1. Cd14TiSe16 in P-421m: r2SCAN+rVV10 unit-cell volume (62 atoms) 1759 Å³
2. MgGa2Se4 in I-42m: PET-OMat-S (machine-learned potential) unit-cell volume (14 atoms) 365.5 Å³, volume per atom 26.11 Å³
3. Sr2CaNBi in P4/mmm: GGA-PBEsol unit-cell volume 131.0 Å³, number of atoms in the cell 5, volume per atom 26.20 Å³
4. Sr12Co6GeSi11O42 in P1: r2SCAN+U unit-cell volume (Z = 1) 1007 Å³
5. MgAl2HfN4 in R3m: r²SCAN unit-cell volume (hexagonal axes, Z = 3) 263.3 Å³
6. monoclinic Ba2BiSbO6: r2SCAN+D4 unit-cell volume (20 atoms) 312.2 Å³
7. Hf3Be4C5 in R-3m: r²SCAN unit-cell volume (hexagonal axes, 36 atoms) 351.0 Å³, volume per atom 9.750 Å³
8. GeWO5 in Amm2: GGA-PBEsol unit-cell volume 174.1 Å³, number of formula units Z 2, volume per atom 12.44 Å³
9. TaAs2 (tantalum diarsenide) in C2/m: PET-OMat-S (machine-learned potential) unit-cell volume (Z = 4) 220.4 Å³
10. NbMoCu3Al3 in Pmm2: r²SCAN unit-cell volume 113.7 Å³, number of atoms in the cell 8, volume per atom 14.22 Å³
11. K2CdGeTe4 in I-42m: HSE unit-cell volume 550.7 Å³, number of atoms in the cell 16
12. MgGa5P4 in R3m: DFT-LDA unit-cell volume (hexagonal axes) 626.7 Å³, number of formula units Z 3
13. BaPtZn2Si in I4mm: MS0 unit-cell volume 204.5 Å³, number of formula units Z 2
14. MgMnCu4Zn2 in P4/mmm: r²SCAN unit-cell volume 105.4 Å³, number of atoms in the cell 8
15. Cu6BiSn in P-6m2: DFT-LDA unit-cell volume (Z = 1) 115.1 Å³
16. LiGa(PO4)F in P-1: r²SCAN unit-cell volume (Z = 2) 166.6 Å³
17. Ca2AsF in Pmmn: SevenNet-l3i5 (machine-learned potential) unit-cell volume 184.3 Å³, number of formula units Z 2
18. Cd3S2Se in R3m: Stillinger-Weber (force field) unit-cell volume (hexagonal axes, 36 atoms) 927.2 Å³
19. CuPt-type InGaP2: RPBE+D3 unit-cell volume (hexagonal axes) 282.3 Å³, number of formula units Z 3
20. PdRh3Ni4As2P2 in Amm2: r²SCAN unit-cell volume 304.4 Å³, number of atoms in the cell 24
21. NiO(OH) (nickel oxyhydroxide) in P21/m: r2SCAN+U unit-cell volume (Z = 4) 137.6 Å³
22. NpNi2Pb2 in I4/mmm: r²SCAN unit-cell volume 216.3 Å³, number of formula units Z 2
23. HfZrTi2S8 in Pmm2: GGA-PBEsol unit-cell volume 217.4 Å³, number of atoms in the cell 12
24. Fe5Ni3 in Cmmm: r²SCAN unit-cell volume 183.0 Å³, number of formula units Z 2
25. Cu14Hg3Si7Se24 in P1: r2SCANh unit-cell volume (Z = 1) 1042 Å³
26. Hg3S2Se in P3m1: GGA-PBEsol unit-cell volume (6 atoms) 159.9 Å³, volume per atom 26.66 Å³
27. MnCoHfSi2 in I-4m2: r²SCAN unit-cell volume 135.1 Å³, number of atoms in the cell 10
28. Fe7Co in Im-3m: DFT-LDA unit-cell volume 167.5 Å³, number of formula units Z 2
29. BaSrSn3O8 in Cm: MACE-MPA-0 (machine-learned potential) unit-cell volume (Z = 2) 418.5 Å³
30. CO2 in Fddd: GGA-PBEsol unit-cell volume (Z = 16) 390.4 Å³
31. Ru2PtAg in Pmmm: DFT-LDA unit-cell volume (Z = 1) 56.89 Å³
32. InCu in Cmcm: GGA-PBEsol unit-cell volume 137.0 Å³, number of atoms in the cell 8